Crystal	Space group	Theory	Permittivity at 633 nm (ε1)	Permittivity at 633 nm (ε2)
Fe15Pd	Pm-3m	r²SCAN	-2.3	18
Sc2Pt4GeSi	Amm2	r²SCAN	15	21
La2Cu3Ga2	C2/m	r²SCAN	-6.4	14
Zr2Au2Zn15	R-3m	r²SCAN	0.60	19
Zr6RhBi	Pm-3	r²SCAN	-16	27
Ca2Sc2Bi2P	I4/mmm	r2SCAN+rVV10	8.4	11
Nb3SiN	Cmcm	r²SCAN	2.2	24
La2ZnIn3	Fmmm	r²SCAN	-3.5	18